According to EAM (force field), W5TaTi2 (C2/m) has a volume of the unit cell (Z = 2) of 263.8 Å³.

According to DFT-PBE, strontium trisulfide (Aea2) has a cell volume (16 atoms) of 411.8 Å³.